{"formula": "F-43m AlAs(110) on F-43m CdS(110)", "xc": "r2SCAN+rVV10 with dielectric-dependent hybrid r2SCAN band edges", "remark": "this method missed its lab check", "conduction offset (film less substrate) [eV]": 0.73}
{"formula": "tetragonal CuGaS2(110)/cubic BeSe(110) heterojunction", "xc": "HSE06", "remark": "this method missed its lab check", "conduction offset (film less substrate) [eV]": -0.78}
{"formula": "tetragonal Sr2ZnN2(001)/antiperovskite Sr3BiN(100) heterojunction", "xc": "r2SCAN+rVV10 with HSE06 band edges", "conduction offset (film less substrate) [eV]": 0.58}
{"formula": "cubic GaSb(110)/cubic InP(110) heterojunction", "xc": "r2SCAN+rVV10 with dielectric-dependent hybrid r2SCAN band edges", "remark": "this method missed its lab check", "conduction offset (film less substrate) [eV]": 0.15}
{"formula": "F-43m GaSb(110) on I-42d CuGaTe2(110)", "xc": "HSE06", "remark": "this method missed its lab check", "conduction offset (film less substrate) [eV]": -0.20}
{"formula": "tetragonal CuGaSe2(110)/cubic AlAs(110) heterojunction", "xc": "r2SCAN+rVV10 with dielectric-dependent hybrid r2SCAN band edges", "remark": "this method missed its lab check", "conduction offset (film less substrate) [eV]": -0.53}